Within PET-OMAD-S (machine-learned potential), triclinic TaTiW$_{8}$ [P$\bar{1}$] is found to have a unit cell volume (10 atoms) of 158.3 Å³ and a volume per atom of 15.83 Å³.
Within MACE-MPA-0 (machine-learned potential), monoclinic As$_{4}$Ba$_{3}$Zn$_{2}$ [C2/m] is found to have a cell volume V of 516.5 Å³ and a number of atoms in the cell of 18.
Within MACE-MPA-0 (machine-learned potential), trigonal CMo$_{2}$N$_{3}$Nb$_{2}$ [P3m1] is found to have a cell volume of 85.29 Å³ and a number of formula units Z of 1.
HfRu3C [Pm-3m] was studied in SevenNet-l3i5 (machine-learned potential), where its conventional cell volume (Z = 1) equals 68.14 Å³.